First-principles data

According to r²SCAN+rVV10, Ba4Mg2RhCu [P-6m2] has a stiffness coefficient c$_{11}$ of 24.2 GPa, a stiffness coefficient c$_{12}$ of 23.3 GPa, a stiffness coefficient c$_{13}$ of 7.4 GPa, a stiffness coefficient c$_{33}$ of 19.5 GPa and a stiffness coefficient c$_{44}$ of 3.2 GPa.
At the DFT-r2SCAN level, NbMoPd$_4$ [Pmmm] shows a stiffness coefficient c$_{11}$ of 358 GPa, a stiffness coefficient c$_{12}$ of 196 GPa, a stiffness coefficient c$_{13}$ of 108 GPa, a stiffness coefficient c$_{22}$ of 314 GPa, a stiffness coefficient c$_{23}$ of 185 GPa and a stiffness coefficient c$_{33}$ of 386 GPa.
At the DFT-r2SCAN level, Cu$_6$FeGeS$_8$ [F$\bar{4}$3m] shows a stiffness coefficient c$_{11}$ of 109 GPa, a stiffness coefficient c$_{12}$ of 72.3 GPa and a stiffness coefficient c$_{44}$ of 37.8 GPa.
At the DFT-r2SCAN level, ordered BaMg$_{0.5}$Zn$_{2.5}$ [P1] shows a stiffness coefficient c$_{11}$ of 35.5 GPa, a stiffness coefficient c$_{12}$ of 24.9 GPa, a stiffness coefficient c$_{13}$ of 28.8 GPa, a stiffness coefficient c$_{22}$ of 69.2 GPa, a stiffness coefficient c$_{23}$ of 18.0 GPa and a stiffness coefficient c$_{33}$ of 62.1 GPa.